Calculated properties

When ZrPd2Zn in I4/mmm is calculated with DFT-r2SCAN, the bulk resistivity × MFP, basal plane is 42.51 10⁻¹⁶ Ω m² and the ρ × λ parallel to the c axis is 28.92 10⁻¹⁶ Ω m².

We ran DFT-r2SCAN on ordered W0.5Mo0.5Si in P-6m2 and found that its bulk resistivity × MFP, basal plane is 19.01 10⁻¹⁶ Ω m² and its ρ × λ parallel to the c axis is 15.41 10⁻¹⁶ Ω m².

We ran DFT-r2SCAN on ZrTa2Ru in P4mm and found that its bulk resistivity × MFP, basal plane is 7.595 10⁻¹⁶ Ω m² and its ρ × λ parallel to the c axis is 16.44 10⁻¹⁶ Ω m².